orthorhombic W3BP2 (Fdd2, orthorhombic); DFT-PBE; E_form -0.32 eV atom⁻¹
Sc4SeN3 (Pm-3m); DFT-PBEsol; DOS near E_F (about ±0.4 eV) 0.157 states/eV per atom; G_VRH 118.2 GPa; Young's modulus E in the Hill approximation 285.1 GPa; highest phonon frequency at q = 0 for the cell used in the calculation 522.1 cm^-1; Poisson's ratio (Hill) 0.206; speed of sound (longitudinal, polycrystalline) 8.257 km s⁻¹